First-principles data

DFT-r2SCAN predicts that MgRuGe₂ in Cmcm has a ΔE_hull of 62 meV atom⁻¹, an energy of cohesion of 4.21 eV/atom, a density of states at the Fermi level of 0.24 per eV per atom, a bare Sommerfeld coefficient of 2.24 mJ/(mol K²) and a density ρ of 7.07 g/cm3.
DFT-r2SCAN gives ZrNi₄Cu in F4̄3m a ΔE_hull of 0.0 meV atom⁻¹, an energy of cohesion of 5.04 eV/atom, a density of states at the Fermi level of 0.59 per eV per atom, a bare Sommerfeld coefficient of 8.28 mJ/(mol K²) and a density ρ of 8.73 g/cm3.
DFT-r2SCAN gives Sc₂FeCo₃ in P6₃/mmc a ΔE_hull of 10 meV atom⁻¹, an energy of cohesion of 4.75 eV/atom, a density of states at the Fermi level of 0.83 per eV per atom, a bare Sommerfeld coefficient of 11.70 mJ/(mol K²) and a density ρ of 6.37 g/cm3.
DFT-r2SCAN gives Sc₂ZrZn₅ in Amm2 a ΔE_hull of 82 meV atom⁻¹, an energy of cohesion of 2.95 eV/atom, a density of states at the Fermi level of 0.54 per eV per atom, a bare Sommerfeld coefficient of 10.24 mJ/(mol K²) and a density ρ of 6.10 g/cm3.
DFT-r2SCAN predicts that MnNiRuGe in F4̄3m has a ΔE_hull of 44 meV atom⁻¹, an energy of cohesion of 4.80 eV/atom, a density of states at the Fermi level of 0.27 per eV per atom, a bare Sommerfeld coefficient of 2.52 mJ/(mol K²) and a density ρ of 9.25 g/cm3.
DFT-r2SCAN gives TaNb₄Pt in P2₁/m a ΔE_hull of 92 meV atom⁻¹, an energy of cohesion of 6.80 eV/atom, a density of states at the Fermi level of 0.80 per eV per atom, a bare Sommerfeld coefficient of 11.34 mJ/(mol K²), a density ρ of 11.93 g/cm3 and an E_form (SOC) of -0.243 eV/atom.
DFT-r2SCAN gives Ta3V4Sn in P4/mmm a ΔE_hull of 55 meV atom⁻¹, an energy of cohesion of 5.80 eV/atom, a density of states at the Fermi level of 0.61 per eV per atom, a bare Sommerfeld coefficient of 11.44 mJ/(mol K²), a density ρ of 11.05 g/cm3 and an E_form (SOC) of -0.081 eV/atom.
DFT-r2SCAN gives Sc₄Ga₆Al₇ in Im3̄m a ΔE_hull of 63 meV atom⁻¹, an energy of cohesion of 3.84 eV/atom, a density of states at the Fermi level of 0.36 per eV per atom, a bare Sommerfeld coefficient of 14.4 mJ/(mol K²) and a density ρ of 4.43 g/cm3.
r2SCAN+rVV10 gives Ag₂ScSn₃Te₆ in C2/m a ΔE_hull of 38 meV atom⁻¹, an energy of cohesion of 3.44 eV/atom, a density of states at the Fermi level of 0.25 per eV per atom, a bare Sommerfeld coefficient of 7.1 mJ/(mol K²), a density ρ of 6.72 g/cm3 and an E_form (SOC) of -0.427 eV/atom.
DFT-r2SCAN gives AlB2-type DyGa₂ a ΔE_hull of 0.0 meV atom⁻¹, a density of states at the Fermi level of 0.35 per eV per atom, a bare Sommerfeld coefficient of 2.49 mJ/(mol K²) and a density ρ of 8.12 g/cm3.
DFT-r2SCAN predicts that tristrontium dinitride (Sr3N2) in R3̄ has a ΔE_hull of 49 meV atom⁻¹, an energy of cohesion of 3.62 eV/atom, a density of states at the Fermi level of 0.03 per eV per atom, a bare Sommerfeld coefficient of 0.35 mJ/(mol K²) and a density ρ of 4.05 g/cm3.
DFT-r2SCAN predicts that Tb4Co2C3 in P2/m has a ΔE_hull of 0.0 meV atom⁻¹, a density of states at the Fermi level of 0.37 per eV per atom, a bare Sommerfeld coefficient of 7.74 mJ/(mol K²), a density ρ of 8.15 g/cm3 and a non-4f contribution to the total magnetic moment of 0.15 μB per formula unit.
DFT-r2SCAN gives NbRuZn₄ in F4̄3m a ΔE_hull of 72 meV atom⁻¹, an energy of cohesion of 3.25 eV/atom, a density of states at the Fermi level of 0.47 per eV per atom, a bare Sommerfeld coefficient of 6.72 mJ/(mol K²) and a density ρ of 9.15 g/cm3.
DFT-r2SCAN predicts that LaPd2B2C in I4/mmm has a ΔE_hull of 29 meV atom⁻¹, an energy of cohesion of 5.93 eV/atom, a density of states at the Fermi level of 0.32 per eV per atom, a bare Sommerfeld coefficient of 4.56 mJ/(mol K²) and a density ρ of 7.93 g/cm3.
DFT-r2SCAN predicts that BaRhCu in P6̄m2 has a ΔE_hull of 83 meV atom⁻¹, an energy of cohesion of 3.87 eV/atom, a density of states at the Fermi level of 0.27 per eV per atom, a bare Sommerfeld coefficient of 1.92 mJ/(mol K²) and a density ρ of 7.03 g/cm3.
DFT-r2SCAN predicts that ZrFeNiAl in F4̄3m has a ΔE_hull of 116 meV atom⁻¹, an energy of cohesion of 5.04 eV/atom, a density of states at the Fermi level of 0.54 per eV per atom, a bare Sommerfeld coefficient of 5.12 mJ/(mol K²) and a density ρ of 6.79 g/cm3.
DFT-r2SCAN predicts that CaRhGe₃ in I4mm has a ΔE_hull of 37 meV atom⁻¹, an energy of cohesion of 4.40 eV/atom, a density of states at the Fermi level of 0.33 per eV per atom, a bare Sommerfeld coefficient of 3.85 mJ/(mol K²) and a density ρ of 6.21 g/cm3.
DFT-r2SCAN gives Mg₈In₅Ga in I4̄ a ΔE_hull of 103 meV atom⁻¹, an energy of cohesion of 2.08 eV/atom, a density of states at the Fermi level of 0.43 per eV per atom, a bare Sommerfeld coefficient of 14.3 mJ/(mol K²) and a density ρ of 4.26 g/cm3.
DFT-r2SCAN predicts that NdRu4B4 in I41/acd has a ΔE_hull of 36 meV atom⁻¹, a density of states at the Fermi level of 0.76 per eV per atom, a bare Sommerfeld coefficient of 16.11 mJ/(mol K²) and a density ρ of 9.24 g/cm3.
DFT-r2SCAN gives MgNi₄Zn₃ in P4/mmm a ΔE_hull of 20 meV atom⁻¹, an energy of cohesion of 3.31 eV/atom, a density of states at the Fermi level of 0.27 per eV per atom, a bare Sommerfeld coefficient of 4.96 mJ/(mol K²) and a density ρ of 7.89 g/cm3.
r2SCAN+rVV10 predicts that SrAgSnTe₃ in P2₁/m has a ΔE_hull of 85 meV atom⁻¹, an energy of cohesion of 3.42 eV/atom, a density of states at the Fermi level of 0.49 per eV per atom, a bare Sommerfeld coefficient of 6.90 mJ/(mol K²), a density ρ of 6.22 g/cm3 and an E_form (SOC) of -0.728 eV/atom.
DFT-r2SCAN predicts that Ca₅In₂Ga₂ in Cmce has a ΔE_hull of 95 meV atom⁻¹, an energy of cohesion of 2.75 eV/atom, a density of states at the Fermi level of 0.52 per eV per atom, a bare Sommerfeld coefficient of 10.98 mJ/(mol K²) and a density ρ of 3.57 g/cm3.
DFT-r2SCAN predicts that Ba₆RhPt₂Au in R3 has a ΔE_hull of 53 meV atom⁻¹, an energy of cohesion of 3.83 eV/atom, a density of states at the Fermi level of 0.56 per eV per atom, a bare Sommerfeld coefficient of 13.3 mJ/(mol K²), a density ρ of 6.38 g/cm3 and an E_form (SOC) of -0.545 eV/atom.
Measurements on ScCo2 (MgCu2 type, Fd-3m) find a Sommerfeld coefficient of 24.39 mJ/(mol K²). DFT-r2SCAN gives ScCo₂ in P6₃/mmc a ΔE_hull of 0.0 meV atom⁻¹, an energy of cohesion of 4.76 eV/atom, a density of states at the Fermi level of 0.83 per eV per atom, a bare Sommerfeld coefficient of 5.91 mJ/(mol K²) and a density ρ of 6.55 g/cm3.
DFT-r2SCAN gives SrLaGa₂ in Amm2 a ΔE_hull of 50 meV atom⁻¹, an energy of cohesion of 3.42 eV/atom, a density of states at the Fermi level of 0.77 per eV per atom, a bare Sommerfeld coefficient of 7.24 mJ/(mol K²) and a density ρ of 5.16 g/cm3.
DFT-r2SCAN predicts that Li₄GaRhO₆ in C2 has a ΔE_hull of 23 meV atom⁻¹, an energy of cohesion of 4.43 eV/atom, a density of states at the Fermi level of 0.23 per eV per atom, a bare Sommerfeld coefficient of 6.6 mJ/(mol K²) and a density ρ of 4.67 g/cm3.
DFT-r2SCAN predicts that Co₂AlGe in Fm3̄m has a ΔE_hull of 56 meV atom⁻¹, an energy of cohesion of 4.50 eV/atom, a density of states at the Fermi level of 0.27 per eV per atom, a bare Sommerfeld coefficient of 2.52 mJ/(mol K²) and a density ρ of 7.85 g/cm3.
DFT-r2SCAN predicts that MoMnGaC in P6₃mc has a ΔE_hull of 54 meV atom⁻¹, an energy of cohesion of 4.97 eV/atom, a density of states at the Fermi level of 0.44 per eV per atom, a bare Sommerfeld coefficient of 4.12 mJ/(mol K²) and a density ρ of 7.86 g/cm3.
DFT-r2SCAN gives Nb₅Si₂Sb in I4/mcm a ΔE_hull of 16 meV atom⁻¹, an energy of cohesion of 6.11 eV/atom, a density of states at the Fermi level of 0.49 per eV per atom, a bare Sommerfeld coefficient of 9.28 mJ/(mol K²), a density ρ of 7.78 g/cm3 and an E_form (SOC) of -0.605 eV/atom.
DFT-r2SCAN gives YAg2Zn9 in R-3m a ΔE_hull of 46 meV atom⁻¹, an energy of cohesion of 2.11 eV/atom, a density of states at the Fermi level of 0.20 per eV per atom, a bare Sommerfeld coefficient of 5.6 mJ/(mol K²) and a density ρ of 7.84 g/cm3.
Measurements on PdSe2 (distorted pyrite-type orthorhombic, Pbca) find a density of 6.77 g/cm³. DFT-r2SCAN predicts that palladium diselenide (PdSe2) in Pnnm has a ΔE_hull of 51 meV atom⁻¹, an energy of cohesion of 3.33 eV/atom, a density of states at the Fermi level of 0.58 per eV per atom, a bare Sommerfeld coefficient of 4.08 mJ/(mol K²) and a density ρ of 7.03 g/cm3.
DFT-r2SCAN predicts that MoCoPt₆ in C2/m has a ΔE_hull of 18 meV atom⁻¹, an energy of cohesion of 5.77 eV/atom, a density of states at the Fermi level of 0.69 per eV per atom, a bare Sommerfeld coefficient of 13.04 mJ/(mol K²), a density ρ of 18.51 g/cm3 and an E_form (SOC) of -0.198 eV/atom.